Simulation summary

With r²SCAN+rVV10, we obtain for C6H12O14P2Zn in P-1 an elastic constant (C24) of -4.6 GPa, an elastic constant (C25) of -1.6 GPa, an elastic constant (C26) of 1.9 GPa, an elastic constant (C34) of -1.5 GPa, an elastic constant (C35) of -15.5 GPa and an elastic constant (C36) of -3.3 GPa.

With DFT-r2SCAN, we obtain for LaMg8 in I4/mmm a resistivity times mean free path along worst axis of 33.6 ×10⁻¹⁶ Ω m².

Calculations on BaF2 (barium fluoride) in P-62m with DFT-r2SCAN yield a lowest optical phonon at the zone centre (negative if imaginary) of 47.18 cm⁻¹, a mean lattice thermal conductivity at 300 K of 1.565 W/(m K), a lattice thermal conductivity across the c axis at 300 K of 1.493 W/(m K), a lattice thermal conductivity along the c axis at 300 K of 1.708 W/(m K) and a mean lattice thermal conductivity at 300 K with a single isotope of each element of 1.566 W/(m K). When BaF2 (Fm-3m) is measured, the thermal conductivity is 11.7 W/(m K) and the thermal conductivity is 11 W/(m K) (single crystal, 300 K). When BaF2 (fluorite, Fm-3m) is measured, the thermal conductivity is 12 W/(m K) (300 K).

Calculations on OsO4 in I-42m with r²SCAN+rVV10 yield a formation energy of -1.02 eV per atom. Measurements on OsO4 (yellow, c II, C2/c) find a formation enthalpy of -93.4 kcal/mol (298 K).